Simulation summary

MnNbVO6 (P1), on the lattice of CuNbVO6; SevenNet-l3i5 (machine-learned potential) (remark: without LO-TO splitting); highest zone-center phonon frequency 893 cm⁻¹
TcHfLa2O7 (C2221); hybrid DFT (HSE06); calculated least direct gap 3.13 eV
Pt5Pd2Ni (I4/mmm); DFT (r2SCAN); density 17.6 g/cm³
ErAl3(BO3)4 (R32), at 300 K; DFT (r2SCAN); median free path (heat carriers) 19 nm; median speed (heat carriers) 3.2 km/s; median lifetime (heat carriers) 5.5 ps
Pd3(AsO4)2 (P-1); DFT (r2SCAN); energy above hull 72 meV/atom; cohesive energy 4.00 eV/atom; density 5.36 g/cm³
4H-silicon carbide, interstitial beryllium diffusion, +2 charge state; CCSD(T) embedded in RPA+ (remark: this method missed its lab check); migration barrier (within the (0 0 1) plane) 2.00 eV
wurtzite GaN (P63mc), Ge on Ga's site next to interstitial H; hybrid DFT (HSE06); binding energy (positive if they attract) (Fermi level at the valence band's top) -0.44 eV; binding energy (positive if they attract) (Fermi level at mid-gap) -0.44 eV; binding energy (positive if they attract) (Fermi level at the conduction band's bottom) 0.71 eV; binding energy (positive if they attract) (between neutral defects) 1.45 eV
Pd7SbTe2 (I4/mmm); DFT (r2SCAN); permittivity at 633 nm (ε1) -5.0; permittivity at 633 nm (ε2) 8.2
In3ZnY2 (P63/mmc); DFT (r2SCAN); reflectance (450 nm) 52 %; reflectance (550 nm) 56 %; reflectance (633 nm) 52 %; reflectance (650 nm) 51 %
Sb3SeCl7 (Cm); r2SCAN+rVV10; band centre from the valence band top (filled shells, Cl 3p) -2.53 eV
WSTe (R3m), two-dimensional (2D) nanosheet, 1-layer slab; DFT (LDA); cleavage energy 0.3 J/m²
Fe3H9S2O15 (P1); r2SCAN+U+rVV10; density 3.08 g/cm³; energy above competing phases -3 meV/atom [lab value: Fe3H9S2O15 (hydronium jarosite, R-3m): density = 3.01 g/cm³]
LaTeSe2O (P4/nmm); r2SCAN-L; density of states within about 0.2 eV of the Fermi level 0.157 states/eV per atom
trirutile cobalt tantalate; Meep, on r2SCAN+U with the gap of HSE06; wire-grid extinction ratio at 365 nm 0.2 dB; wire-grid transmittance at 365 nm 96 %
PdCo5 (C2/m); DFT (r2SCAN); magnetisation 1.64 T; spin polarisation at Fermi level -67 %
ScNiGa (Imma); DFT (r2SCAN); density 6.388 g/cm³; mean distance to the nearest neighbour 2.613 Å; lattice constant a 5.084 Å; lattice constant b 5.127 Å; lattice constant c 6.916 Å; mean distance from Ni to its 12 nearest neighbours 2.732 Å